Calculated properties

Q: What does HSE06 with r²SCAN's spin-orbit shift give for the 2D heterostructure GeSe/Sb2Te2Se?
A: The calculated lower sheet's gap is 0.762 eV and the calculated upper sheet's gap is 1.819 eV.

Q: What does HSE06 with r²SCAN's spin-orbit shift give for the 2D heterostructure MoxW1−xSe2 (x = 0.25)/MoSSe?
A: The calculated lower sheet's gap is 1.94 eV and the calculated upper sheet's gap is 1.74 eV.

Q: What does HSE06 with r²SCAN's spin-orbit shift give for the 2D heterostructure MoxW1−xS2 (x = 0.25)/HfSe2?
A: The calculated lower sheet's gap is 1.13 eV and the calculated upper sheet's gap is 2.05 eV.

Q: What does HSE06 with r²SCAN's spin-orbit shift give for the 2D heterostructure MoxW1−xSe2 (x = 0.25)/WTeS?
A: The calculated lower sheet's gap is 1.649 eV and the calculated upper sheet's gap is 1.741 eV.

Q: What does HSE06 with r²SCAN's spin-orbit shift give for ZrSe2 on phosphorene?
A: The calculated lower sheet's gap is 1.55 eV and the calculated upper sheet's gap is 1.08 eV.

Q: What does HSE06 with r²SCAN's spin-orbit shift give for the 2D heterostructure PtSTe/MoSSe?
A: The calculated lower sheet's gap is 1.938 eV and the calculated upper sheet's gap is 1.230 eV.

Q: What does HSE06 with r²SCAN's spin-orbit shift give for the 2D heterostructure SiH/SnSe2 (remark: unreliable, as it has next to no gap)?
A: The calculated lower sheet's gap is 1.452 eV and the calculated upper sheet's gap is 2.907 eV.

Q: What does HSE06 with r²SCAN's spin-orbit shift give for the 2D heterostructure MgBr2/WTe2?
A: The calculated lower sheet's gap is 1.14 eV and the calculated upper sheet's gap is 5.90 eV.

Task: estimate the HSE06 with r²SCAN's spin-orbit shift result for ScOBr on SnS.
Answer: calculated lower sheet's gap 2.13 eV and calculated upper sheet's gap 4.83 eV

Task: estimate the HSE06 with r²SCAN's spin-orbit shift result for the 2D heterostructure BiOI/PbI2.
Answer: calculated lower sheet's gap 2.54 eV and calculated upper sheet's gap 2.01 eV

Q: What does HSE06 with r²SCAN's spin-orbit shift give for the 2D heterostructure SnS/PdS2?
A: The calculated lower sheet's gap is 2.21 eV and the calculated upper sheet's gap is 2.13 eV.

Task: estimate the HSE06 with r²SCAN's spin-orbit shift result for the 2D heterostructure HgI2/HfS2.
Answer: calculated lower sheet's gap 2.01 eV and calculated upper sheet's gap 2.56 eV

Task: estimate the HSE06 with r²SCAN's spin-orbit shift result for the 2D heterostructure SnS2/In2Se3-tet.
Answer: calculated lower sheet's gap 1.504 eV and calculated upper sheet's gap 2.457 eV

Q: What does HSE06 with r²SCAN's spin-orbit shift give for the 2D heterostructure SnS/PbI2?
A: The calculated lower sheet's gap is 2.54 eV and the calculated upper sheet's gap is 2.13 eV.

Task: estimate the HSE06 with r²SCAN's spin-orbit shift result for the 2D heterostructure HfSSe/HfSe2.
Answer: calculated lower sheet's gap 1.13 eV and calculated upper sheet's gap 1.41 eV

Q: What does HSE06 with r²SCAN's spin-orbit shift give for the 2D heterostructure WSeTe/PtTeSe (remark: unreliable, as it has next to no gap)?
A: The calculated lower sheet's gap is 1.13 eV and the calculated upper sheet's gap is 1.49 eV.